Calculated properties

ZnBr2 (zinc(II) bromide) (space group P-3m1, trigonal) by r²SCAN+rVV10 → unit cell volume (3 atoms) 74.76 Å³
Cd2HgSSe3Zn (space group Pmm2, orthorhombic) by LDA → unit cell volume 200.8 Å³, number of formula units Z 1, volume per atom 25.10 Å³
Ba2BiO6Ta (space group Amm2, orthorhombic) by MACE-MPA-0 (machine-learned potential) → unit cell volume (20 atoms) 346.7 Å³
AgAuBr2 (space group P2_1/c, monoclinic) by PBE → unit cell volume 274.2 Å³, number of formula units Z 2, volume per atom 34.28 Å³
As2Ni4Zr (space group P4_2/mnm, tetragonal) by r2SCAN → unit cell volume (14 atoms) 184.1 Å³, volume per atom 13.15 Å³
YbPd2 (space group Fd-3m) by r2SCAN → unit cell volume (Z = 8) 433.5 Å³, volume per atom 18.06 Å³
Cu2I4Mg (space group Cmmm, orthorhombic) by PET-OMAD-S+D3(BJ) (machine-learned potential) → unit cell volume 345.9 Å³, number of atoms in the cell 14
AuZn5 (space group P4/mmm, tetragonal) by PET-MAD-S 1.6 (machine-learned potential) → unit cell volume (6 atoms) 89.46 Å³
Sc2(SCN)4S (space group C2/m) by LDA → unit cell volume 555.3 Å³, number of formula units Z 2
Au3MgZn4 (space group C2/m, monoclinic) by PBEsol → unit cell volume 247.5 Å³, number of atoms in the cell 16
Ba2GaSe3 (space group C2, monoclinic) by r2SCAN → unit cell volume (Z = 4) 769.4 Å³
AlCWZr (space group P-3m1, trigonal) by PBEsol → unit cell volume 118.9 Å³, number of formula units Z 2
Cs4H4PdPt (space group Cmmm, orthorhombic) by mBEEF → unit cell volume 577.7 Å³, number of atoms in the cell 20, volume per atom 28.89 Å³
Al6AsBSb6 (space group R3m, rhombohedral) by HSE06 → unit cell volume (hexagonal axes, Z = 3) 1125 Å³, volume per atom 26.79 Å³
AgAuMgPd (space group Pmmm, orthorhombic) by r²SCAN+D3(BJ)-ATM → unit cell volume 64.78 Å³, number of atoms in the cell 4
F5RbTi (space group Pmmn, orthorhombic) by r2SCAN → unit cell volume 212.9 Å³, number of formula units Z 2